DFT results

[r2SCAN] Mg2Ir2B [Immm]: Re εr at 633 nm wavelength = 0.64, ε2 at 633 nm = 8.4
[r2SCAN] Yb2Cu2In [P4/mbm]: Re εr at 633 nm wavelength = -9.3, ε2 at 633 nm = 15
[r2SCAN] La2Pd9Al [Cmmm]: Re εr at 633 nm wavelength = -5.0, ε2 at 633 nm = 24
[r2SCAN] Sc4NbRh5 [P4/mmm]: Re εr at 633 nm wavelength = -5.7, ε2 at 633 nm = 13
[r2SCAN] VMoP2 [Imm2]: Re εr at 633 nm wavelength = 8.1, ε2 at 633 nm = 24
[r2SCAN] Sc3Au2Al [P4/mmm]: Re εr at 633 nm wavelength = -3.5, ε2 at 633 nm = 16
[r2SCAN] SnTaS2 [P-6m2]: Re εr at 633 nm wavelength = -2.3, ε2 at 633 nm = 10
[r2SCAN+rVV10] Y8GeP3Te4 [R-3m]: Re εr at 633 nm wavelength = 6.0, ε2 at 633 nm = 7.3
[r2SCAN] NbZn2 [P63/mmc]: Re εr at 633 nm wavelength = -3.4, ε2 at 633 nm = 20
[r2SCAN] Sc2IrAu [P4/mmm]: Re εr at 633 nm wavelength = -3.7, ε2 at 633 nm = 9.0
[r2SCAN] LaCuAs2 [Fmm2]: Re εr at 633 nm wavelength = 12, ε2 at 633 nm = 14
[r2SCAN] YCuSi3 [P2/m]: Re εr at 633 nm wavelength = 4.3, ε2 at 633 nm = 25
[r2SCAN] Pd2PtAg6 [C2/m]: Re εr at 633 nm wavelength = -6.8, ε2 at 633 nm = 15
[r2SCAN] Ca2Cu4InGa3 [P-4m2]: Re εr at 633 nm wavelength = -13, ε2 at 633 nm = 16
[r2SCAN] Ca2Zn5Al [Cmcm]: Re εr at 633 nm wavelength = -11, ε2 at 633 nm = 14
[r2SCAN] LaNiIrSn2 [P4/nmm]: Re εr at 633 nm wavelength = 1.2, ε2 at 633 nm = 19
[r2SCAN+rVV10] La8Sb3PTe4 [R-3m]: Re εr at 633 nm wavelength = 8.4, ε2 at 633 nm = 4.3
[r2SCAN] ordered Mo3Ga0.5Al0.5 [Pm-3]: Re εr at 633 nm wavelength = 5.0, ε2 at 633 nm = 31
[r2SCAN] Ca2FeAgN [P4/mmm]: Re εr at 633 nm wavelength = 8.4, ε2 at 633 nm = 15
[r2SCAN] YRh3SiB [P-6m2]: Re εr at 633 nm wavelength = -0.72, ε2 at 633 nm = 16
[r2SCAN] CaIn5O8 [F-43m]: Re εr at 633 nm wavelength = 0.96, ε2 at 633 nm = 1.2
[r2SCAN] TiNbSi2P2 [P4mm]: Re εr at 633 nm wavelength = 19, ε2 at 633 nm = 15
[r2SCAN] Pt2Cu9Au [P4/mmm]: Re εr at 633 nm wavelength = -13, ε2 at 633 nm = 17
[r2SCAN] MnIr7 [Fm-3m]: Re εr at 633 nm wavelength = -20, ε2 at 633 nm = 31
[r2SCAN] MnCu3 [I4/mmm]: Re εr at 633 nm wavelength = -3.9, ε2 at 633 nm = 11
[r2SCAN] Mn2Ru4GaGe [R-3m]: Re εr at 633 nm wavelength = 9.3, ε2 at 633 nm = 27
[r2SCAN] Hf3CP2 [P-3m1]: Re εr at 633 nm wavelength = 1.3, ε2 at 633 nm = 8.1
[r2SCAN+rVV10] MgBi2 [C2/m]: Re εr at 633 nm wavelength = -6.8, ε2 at 633 nm = 20
[r2SCAN] TiPt [Pnma]: Re εr at 633 nm wavelength = 6.8, ε2 at 633 nm = 23
[r2SCAN] Hf4NbC4 [I4/m]: Re εr at 633 nm wavelength = 3.8, ε2 at 633 nm = 17
[r2SCAN] Au2ZnSb [C2/m]: Re εr at 633 nm wavelength = -23, ε2 at 633 nm = 19
[r2SCAN] LaCu6Ga6 [Immm]: Re εr at 633 nm wavelength = -4.1, ε2 at 633 nm = 33